First-principles data

According to DFT (r2SCAN), La4Au5Ge2 [P2/m] has a ρλ figure of merit along the worst transport axis of 49.7 ×10⁻¹⁶ Ω m².